Ir2Co4Ni (space group Imm2) was studied in r²SCAN, where its theoretical density equals 13.32 g cm⁻³, its average nearest-neighbor distance ⟨dNN⟩ equals 2.497 Å and its average distance from Ni to its 12 nearest neighbors equals 2.540 Å.